crystal & symmetry & method & result \\
\hline
Y$_3$CS$_2$ & Immm & r2SCAN & Y 4d electron count per atom (filled states) 2.0; C 2p electron count per atom (filled states) 3.4; barycentre of the filled part of the C 2p band referenced to the Fermi energy -2.18 eV; S 3p electron count per atom (filled states) 4.7; barycentre of the filled part of the S 3p band referenced to the Fermi energy -5.10 eV \\
SrCaNi & P21/m & r2SCAN+rVV10 & Ni 3d electron count per atom (filled states) 9.1; barycentre of the filled part of the Ni 3d band referenced to the Fermi energy -1.74 eV \\
Hf$_4$Ir$_3$Cu & I4/mmm & r2SCAN & Hf 5d electron count per atom (filled states) 3.0; barycentre of the filled part of the Hf 5d band referenced to the Fermi energy -3.29 eV; Ir 5d electron count per atom (filled states) 7.9; barycentre of the filled part of the Ir 5d band referenced to the Fermi energy -3.57 eV; Cu 3d electron count per atom (filled states) 9.7; barycentre of the filled part of the Cu 3d band referenced to the Fermi energy -3.40 eV \\
Tl$_2$Pb(SeO$_4$)$_2$ & R$\bar{3}$m & r2SCAN+rVV10 & Tl 6s electron count per atom (filled states) 1.8; centre of gravity of the occupied Tl 6s states with respect to the top of the valence band -2.03 eV; Tl 6p electron count per atom (filled states) 0.6; centre of gravity of the occupied Tl 6p states with respect to the top of the valence band -3.45 eV; Pb 6s electron count per atom (filled states) 1.9; centre of gravity of the occupied Pb 6s states with respect to the top of the valence band -5.17 eV \\
PaCo2Ni & P4/mmm & r2SCAN & Pa 6d electron count per atom (filled states) 3.7; barycentre of the filled part of the Pa 6d band referenced to the Fermi energy -3.61 eV; Pa 5f electron count per atom (filled states) 1.8; barycentre of the filled part of the Pa 5f band referenced to the Fermi energy -2.10 eV; Co 3d electron count per atom (filled states) 7.9; barycentre of the filled part of the Co 3d band referenced to the Fermi energy -2.04 eV \\
Fr$_5$H$_3$I$_2$ & C2/m & r2SCAN+rVV10 & H 1s electron count per atom (filled states) 1.6; centre of gravity of the occupied H 1s states with respect to the top of the valence band -0.42 eV; I 5p electron count per atom (filled states) 5.7; centre of gravity of the occupied I 5p states with respect to the top of the valence band -2.13 eV \\
BaPd$_2$Bi & Pmmn & r2SCAN+rVV10 & Ba 5p electron count per atom (filled states) 6.0; barycentre of the filled part of the Ba 5p band referenced to the Fermi energy -13.90 eV; Pd 4d electron count per atom (filled states) 9.5; barycentre of the filled part of the Pd 4d band referenced to the Fermi energy -2.78 eV; Bi 6s electron count per atom (filled states) 1.7; barycentre of the filled part of the Bi 6s band referenced to the Fermi energy -11.36 eV \\
CdC$_6$O$_4$Cl$_2$·3H$_2$O & C2/c & r2SCAN+rVV10 & O 2p electron count per atom (filled states) 4.8; centre of gravity of the occupied O 2p states with respect to the top of the valence band -4.71 eV; Cl 3p electron count per atom (filled states) 5.0; centre of gravity of the occupied Cl 3p states with respect to the top of the valence band -3.61 eV \\
Yb$_2$Ge & Pnma & r2SCAN & Ge 4p electron count per atom (filled states) 3.1; barycentre of the filled part of the Ge 4p band referenced to the Fermi energy -2.17 eV \\
TiTaP & Pnma & r2SCAN & Ti 3d electron count per atom (filled states) 3.0; barycentre of the filled part of the Ti 3d band referenced to the Fermi energy -2.14 eV; Ta 5d electron count per atom (filled states) 4.3; barycentre of the filled part of the Ta 5d band referenced to the Fermi energy -2.94 eV; P 3p electron count per atom (filled states) 3.7; barycentre of the filled part of the P 3p band referenced to the Fermi energy -5.06 eV \\
Au & R$\bar{3}$m & r2SCAN & Au 5d electron count per atom (filled states) 9.8; barycentre of the filled part of the Au 5d band referenced to the Fermi energy -4.28 eV \\
CaZr3N4 & P63/mmc & r2SCAN & Zr 4d electron count per atom (filled states) 2.3; barycentre of the filled part of the Zr 4d band referenced to the Fermi energy -4.37 eV; N 2p electron count per atom (filled states) 4.3; barycentre of the filled part of the N 2p band referenced to the Fermi energy -4.53 eV \\
Y$_2$Rh$_5$InGe$_2$ & P4/mbm & r2SCAN & In 5p electron count per atom (filled states) 2.2; barycentre of the filled part of the In 5p band referenced to the Fermi energy -3.04 eV; Ge 4s electron count per atom (filled states) 1.3; barycentre of the filled part of the Ge 4s band referenced to the Fermi energy -10.20 eV; Ge 4p electron count per atom (filled states) 2.7; barycentre of the filled part of the Ge 4p band referenced to the Fermi energy -4.47 eV \\
RbAcPdO$_3$ & C2/m & r2SCAN & Ac 5f electron count per atom (filled states) 0.5; centre of gravity of the occupied Ac 5f states with respect to the top of the valence band -2.54 eV; O 2p electron count per atom (filled states) 4.8; centre of gravity of the occupied O 2p states with respect to the top of the valence band -2.73 eV \\
CoRh$_5$Ir$_6$ & Immm & r2SCAN & Co 3d electron count per atom (filled states) 7.6; barycentre of the filled part of the Co 3d band referenced to the Fermi energy -2.79 eV; Rh 4d electron count per atom (filled states) 8.1; barycentre of the filled part of the Rh 4d band referenced to the Fermi energy -3.40 eV; Ir 5d electron count per atom (filled states) 7.8; barycentre of the filled part of the Ir 5d band referenced to the Fermi energy -3.65 eV \\
K3Au5In & Imma & r2SCAN & In 5p electron count per atom (filled states) 2.4; barycentre of the filled part of the In 5p band referenced to the Fermi energy -1.99 eV \\